DFT results

[r2SCAN] Sc4GaN2S [P-6m2]: stiffness matrix element C11 = 253 GPa, stiffness matrix element C12 = 68.6 GPa, stiffness matrix element C13 = 71.0 GPa, stiffness matrix element C33 = 245 GPa, stiffness matrix element C44 = 94.4 GPa
[r2SCAN] Mg6RhPd2 [P-3m1]: stiffness matrix element C11 = 138 GPa, stiffness matrix element C12 = 60.7 GPa, stiffness matrix element C13 = 34.6 GPa, stiffness matrix element C33 = 143 GPa, stiffness matrix element C44 = 20.5 GPa, stiffness matrix element C14 = -17.9 GPa
[r2SCAN] Hf2Zr2O [P4/mmm]: stiffness matrix element C11 = 216 GPa, stiffness matrix element C12 = 89.1 GPa, stiffness matrix element C13 = 104 GPa, stiffness matrix element C33 = 213 GPa, stiffness matrix element C44 = 94.8 GPa, stiffness matrix element C66 = 94.4 GPa
[r2SCAN+rVV10] NbOI3 (niobium(V) oxytriiodide) [C2]: stiffness matrix element C46 = 0.5 GPa
[r2SCAN] YHg2 [P6/mmm]: stiffness matrix element C11 = 149 GPa, stiffness matrix element C12 = 65.2 GPa, stiffness matrix element C13 = 43.6 GPa, stiffness matrix element C33 = 89.5 GPa, stiffness matrix element C44 = 28.1 GPa
[r2SCAN+rVV10] C9H24Cl2N2O [P-1]: stiffness matrix element C24 = -0.7 GPa, stiffness matrix element C25 = 1.1 GPa, stiffness matrix element C26 = -2.2 GPa, stiffness matrix element C34 = 0.4 GPa, stiffness matrix element C35 = -1.3 GPa, stiffness matrix element C36 = -1.1 GPa
[r2SCAN] CuInZrS3 [P2_1/m]: stiffness matrix element C44 = 28.4 GPa, stiffness matrix element C55 = 18.8 GPa, stiffness matrix element C66 = 15.6 GPa, stiffness matrix element C15 = -1.2 GPa, stiffness matrix element C25 = 0.5 GPa, stiffness matrix element C35 = 23.2 GPa
[r2SCAN+rVV10] C9H7Mo2N7O6 [P-1]: stiffness matrix element C44 = 5.0 GPa, stiffness matrix element C55 = 19.7 GPa, stiffness matrix element C66 = 12.5 GPa, stiffness matrix element C14 = 6.1 GPa, stiffness matrix element C15 = 8.3 GPa, stiffness matrix element C16 = -2.4 GPa
[r2SCAN] Ba2AgBiO6 [C2/m]: stiffness matrix element C11 = 101 GPa, stiffness matrix element C12 = 71.2 GPa, stiffness matrix element C13 = 52.5 GPa, stiffness matrix element C22 = 195 GPa, stiffness matrix element C23 = 80.7 GPa, stiffness matrix element C33 = 197 GPa
[r2SCAN+rVV10] Rb2Ga2P2S9 [Pmn2_1]: stiffness matrix element C44 = 6.5 GPa, stiffness matrix element C55 = 3.4 GPa, stiffness matrix element C66 = 3.6 GPa
[r2SCAN] Cu2AuAlSe4 [I-42m]: stiffness matrix element C11 = 76.5 GPa, stiffness matrix element C12 = 73.4 GPa, stiffness matrix element C13 = 64.9 GPa, stiffness matrix element C33 = 84.2 GPa, stiffness matrix element C44 = 18.3 GPa, stiffness matrix element C66 = 28.3 GPa
[r2SCAN] BaPd5Ge2 [Immm]: stiffness matrix element C44 = 24.0 GPa, stiffness matrix element C55 = 51.8 GPa, stiffness matrix element C66 = 39.3 GPa
[r2SCAN] PtAuTeO6 [C2/c]: stiffness matrix element C46 = 6.3 GPa
[r2SCAN] CaLaPd6 [P-6m2]: stiffness matrix element C11 = 145 GPa, stiffness matrix element C12 = 82.5 GPa, stiffness matrix element C13 = 82.3 GPa, stiffness matrix element C33 = 180 GPa, stiffness matrix element C44 = 28.7 GPa
[r2SCAN] MnAu3 [I4/mmm]: stiffness matrix element C11 = 164 GPa, stiffness matrix element C12 = 121 GPa, stiffness matrix element C13 = 129 GPa, stiffness matrix element C33 = 167 GPa, stiffness matrix element C44 = 49.5 GPa, stiffness matrix element C66 = 28.8 GPa
[r2SCAN] La2PtAl [Amm2]: stiffness matrix element C11 = 87.3 GPa, stiffness matrix element C12 = 44.5 GPa, stiffness matrix element C13 = 54.9 GPa, stiffness matrix element C22 = 77.0 GPa, stiffness matrix element C23 = 56.8 GPa, stiffness matrix element C33 = 103 GPa